Simulation summary

Crystal, Space group, Case, Method, Remark, Result
B5P2AsSb2, R3m, R3m order with 12% unlike pairs, r2SCAN meta-GGA, -, harmonic average of the effective mass of holes over crystal directions 0.247 m_0; total energy minus that of the R3m configuration in which 25% of pairs are unlike 0.350 meV/atom
Sc2WRh5B2, P4/mbm, -, r2SCAN meta-GGA, -, electric field gradient Vzz at B -0.36 ×10²¹ V/m²; asymmetry parameter of the electric field gradient at B 0.47; magnitude of e²qQ/h at the B site 0.354 MHz; highest ν_NQR(B) 0.183 MHz
sulvanite-type copper vanadium selenide, -, H interstitial defect, r2SCAN with HSE06 band edges, -, number of unpaired electrons in the +1 charge state 0.00; number of unpaired electrons in the 0 charge state 1; number of unpaired electrons in the -1 charge state 0.00
ordered Na₀.₅Li₀.₅BNH₅, P1̄, "H vacancy, lattice site 2i, frac. coords [0.47, 0.59, 0.62]", DD-RSH-CAM, further charges may be stable, (+/0) defect level above the top of the valence band 5.40 eV; (+/0) defect level below the bottom of the conduction band 2.78 eV; (0/-) defect level above the top of the valence band 6.76 eV; (0/-) defect level below the bottom of the conduction band 1.42 eV
MoRh₈, I4/mmm, -2% isotropic strain within the (001) plane, DFT (PBEsol), -, "near-Fermi-level density of states (DOS, window half-width ≈ 0.2 eV) 1.004 states/eV per atom; elastic strain energy 17.55 meV/atom; mean in-plane stress σ∥ (positive = tensile) -10.27 GPa"
Ir₂AuZn₃, Cmmm, -, DFT (PBEsol), -, "near-Fermi-level density of states (DOS, window half-width ≈ 0.4 eV) 0.237 states/eV per atom"
Li₈PtO₆, R3̄, -, r2SCAN shifted to the HSE06 gap, -, n∞ 1.92; ε_inf 3.67; index of refraction at 589 nm 1.96; double refraction at long wavelengths 0.035; Δn(589 nm) 0.041; Abbe no. 27
LaHfTaO₆, P3̄1c, -, r2SCAN meta-GGA, -, n-type DOS effective mass 7.5 m_0; effective DOS Nc (T = 300 K) 5.2e+20 cm^-3; splitting between the lowest and second-lowest conduction bands 0.00 eV; effective mass of holes 2.3 m_0; hole density-of-states effective mass 5.1 m_0; valence-band effective DOS at 300 K 2.9e+20 cm^-3